Q: What does r²SCAN+rVV10 give for Ta3SeBr7 (P3m1)?
A: The electron density of states mass is 5.8 m_e, the effective density of conduction states at 300 K is 3.5e+20 per cm³, the distance to the next conduction band is 0.94 eV, the hole mass is 6.5 m_e, the hole density of states mass is 9.4 m_e and the effective density of valence states at 300 K is 7.3e+20 per cm³.

Task: estimate the r2SCAN result for ordered Ba1.5Sr0.5TcN3 (P-3m1).
Answer: electron density of states mass 6.5 m_e, effective density of conduction states at 300 K 4.2e+20 per cm³, distance to the next conduction band 0.00 eV, hole mass 2.5 m_e, hole density of states mass 4.0 m_e and effective density of valence states at 300 K 2e+20 per cm³

Q: What does r2SCAN give for Rb2NaSc3F12 (R-3m)?
A: The electron density of states mass is 12 m_e, the effective density of conduction states at 300 K is 1e+21 per cm³, the distance to the next conduction band is 0.00 eV, the hole mass is 7.9 m_e, the hole density of states mass is 15 m_e and the effective density of valence states at 300 K is 1.4e+21 per cm³.

Q: What does r²SCAN+rVV10 give for BaSrMgP2 (Cmc2_1)?
A: The electron density of states mass is 0.64 m_e, the effective density of conduction states at 300 K is 1.3e+19 per cm³, the distance to the next conduction band is 0.62 eV, the hole mass is 0.84 m_e, the hole density of states mass is 1.0 m_e and the effective density of valence states at 300 K is 2.5e+19 per cm³.

Q: What does r²SCAN+rVV10 give for MgH10As4O16 (P-1)?
A: The electron density of states mass is 0.50 m_e, the effective density of conduction states at 300 K is 9e+18 per cm³, the distance to the next conduction band is 1.69 eV, the hole mass is 9.2 m_e, the hole density of states mass is 9.1 m_e and the effective density of valence states at 300 K is 6.9e+20 per cm³.

Q: What does r²SCAN+U give for CaMnF6 (C2/m)?
A: The electron density of states mass is 12 m_e, the effective density of conduction states at 300 K is 1.1e+21 per cm³, the distance to the next conduction band of its spin is 0.00 eV, the hole mass is 10 m_e, the hole density of states mass is 9.5 m_e and the effective density of valence states at 300 K is 7.3e+20 per cm³.

Task: estimate the r2SCAN result for CeCuOTe (P2_1/m).
Answer: electron density of states mass 1.4 m_e, effective density of conduction states at 300 K 4.1e+19 per cm³, distance to the next conduction band of its spin 0.08 eV, distance to the conduction bottom of the other spin 0.47 eV, hole mass 11 m_e and hole density of states mass 4.6 m_e

Q: What does r2SCAN give for BiInTeO6 (P-31c)?
A: The electron density of states mass is 0.51 m_e, the effective density of conduction states at 300 K is 9.2e+18 per cm³, the distance to the next conduction band is 0.98 eV, the hole mass is 0.74 m_e, the hole density of states mass is 1.1 m_e and the effective density of valence states at 300 K is 3e+19 per cm³.

Task: estimate the r²SCAN+U+rVV10 result for RbSn2VBr8 (P-1).
Answer: electron density of states mass 3.1 m_e, effective density of conduction states at 300 K 1.4e+20 per cm³, distance to the next conduction band of its spin 0.97 eV, distance to the conduction bottom of the other spin 1.30 eV, hole mass 2.8 m_e and hole density of states mass 4.0 m_e

Task: estimate the r²SCAN+rVV10 result for Rb2BaCeS4 (Imma).
Answer: electron density of states mass 24 m_e, effective density of conduction states at 300 K 2.9e+21 per cm³, distance to the next conduction band 0.00 eV, hole mass 1.2 m_e, hole density of states mass 1.1 m_e and effective density of valence states at 300 K 3e+19 per cm³

Task: estimate the r2SCAN result for silica (P1).
Answer: electron density of states mass 0.55 m_e, effective density of conduction states at 300 K 1e+19 per cm³, distance to the next conduction band 0.41 eV, hole mass 8.9 m_e, hole density of states mass 8.6 m_e and effective density of valence states at 300 K 6.3e+20 per cm³

Q: What does r²SCAN+rVV10 give for Rb2SBr6 (Fm-3m)?
A: The electron density of states mass is 0.87 m_e, the effective density of conduction states at 300 K is 2e+19 per cm³, the distance to the next conduction band is 1.28 eV, the hole mass is 1.4 m_e, the hole density of states mass is 5.6 m_e and the effective density of valence states at 300 K is 3.3e+20 per cm³.

Task: estimate the r²SCAN+rVV10 result for KS3 (P2_1/c).
Answer: electron density of states mass 2.3 m_e, effective density of conduction states at 300 K 8.8e+19 per cm³, distance to the next conduction band 0.00 eV, hole mass 2.2 m_e, hole density of states mass 2.7 m_e and effective density of valence states at 300 K 1.1e+20 per cm³

Task: estimate the r2SCAN result for Li4Er3TmS8 (R-3m).
Answer: electron density of states mass 1.0 m_e, effective density of conduction states at 300 K 2.7e+19 per cm³, distance to the next conduction band 0.01 eV, hole mass 0.95 m_e, hole density of states mass 2.8 m_e and effective density of valence states at 300 K 1.2e+20 per cm³

Q: What does r2SCAN give for SrGe2P2 (P4_2mc)?
A: The electron density of states mass is 1.7 m_e, the effective density of conduction states at 300 K is 5.4e+19 per cm³, the distance to the next conduction band is 0.17 eV, the hole mass is 0.36 m_e, the hole density of states mass is 0.34 m_e and the effective density of valence states at 300 K is 5e+18 per cm³.

Task: estimate the r2SCAN result for BiGeSbO6 (P312).
Answer: electron density of states mass 0.45 m_e, effective density of conduction states at 300 K 7.7e+18 per cm³, distance to the next conduction band 1.62 eV, hole mass 0.66 m_e, hole density of states mass 1.0 m_e and effective density of valence states at 300 K 2.6e+19 per cm³

Q: What does r²SCAN+U give for MgTiV(PO4)3 (Cc)?
A: The electron density of states mass is 12 m_e, the effective density of conduction states at 300 K is 1e+21 per cm³, the distance to the next conduction band of its spin is 0.00 eV, the distance to the conduction bottom of the other spin is 0.06 eV, the hole mass is 8.8 m_e and the hole density of states mass is 4.3 m_e.

Q: What does r2SCAN give for ordered In1.5Al0.5O3 (R-3)?
A: The electron density of states mass is 0.25 m_e, the effective density of conduction states at 300 K is 3.1e+18 per cm³, the distance to the next conduction band is 3.63 eV, the hole mass is 3.8 m_e, the hole density of states mass is 11 m_e and the effective density of valence states at 300 K is 9.7e+20 per cm³.

Q: What does r²SCAN+U give for Na2UF6 (P321)?
A: The electron density of states mass is 35 m_e, the effective density of conduction states at 300 K is 5.2e+21 per cm³, the distance to the next conduction band of its spin is 0.10 eV, the hole density of states mass is 41 m_e, the effective density of valence states at 300 K is 6.5e+21 per cm³ and the distance to the next valence band of its spin is 0.08 eV.

Q: What does r²SCAN+rVV10 give for Hg11Ga4P4Cl16 (C2/m)?
A: The electron density of states mass is 0.55 m_e, the effective density of conduction states at 300 K is 1e+19 per cm³, the distance to the next conduction band is 0.06 eV, the hole mass is 6.1 m_e, the hole density of states mass is 6.1 m_e and the effective density of valence states at 300 K is 3.8e+20 per cm³.

Q: What does r²SCAN+rVV10 give for Cs2PdI2Br4 (I4/mmm)?
A: The electron density of states mass is 0.51 m_e, the effective density of conduction states at 300 K is 9e+18 per cm³, the distance to the next conduction band is 0.75 eV, the hole mass is 1.2 m_e, the hole density of states mass is 4.2 m_e and the effective density of valence states at 300 K is 2.2e+20 per cm³.

Task: estimate the r²SCAN+rVV10 result for Rb2PaI2Cl4 (I4/mmm).
Answer: electron density of states mass 17 m_e, effective density of conduction states at 300 K 1.8e+21 per cm³, distance to the next conduction band of its spin 0.09 eV, hole density of states mass 23 m_e, effective density of valence states at 300 K 2.7e+21 per cm³ and distance to the next valence band of its spin 2.27 eV

Task: estimate the r²SCAN+U result for MgFeV(P2O7)2 (P1).
Answer: electron density of states mass 33 m_e, effective density of conduction states at 300 K 4.8e+21 per cm³, distance to the next conduction band of its spin 0.01 eV, hole density of states mass 21 m_e, effective density of valence states at 300 K 2.4e+21 per cm³ and distance to the next valence band of its spin 0.30 eV

Task: estimate the r²SCAN+rVV10 result for GdDyH2I4 (P-6m2).
Answer: electron density of states mass 26 m_e, effective density of conduction states at 300 K 3.3e+21 per cm³, distance to the next conduction band of its spin 0.00 eV, hole mass 1.2 m_e, hole density of states mass 2.0 m_e and effective density of valence states at 300 K 6.9e+19 per cm³